DFT results

Calculations on Li2ZrTeO6 [R3] with revTPSS (remark: doubtful) yield a hole mass (harmonic mean over directions) of 2.756 m_e.

With r2SCAN+rVV10, we obtain for Th₂Pd₂Se [I4/mmm] a density of 10.90 g/cm³, an energy above competing phases of -9 meV/atom, a cohesive energy of 6.11 eV/atom and a states at Fermi level of 0.37 per eV per atom.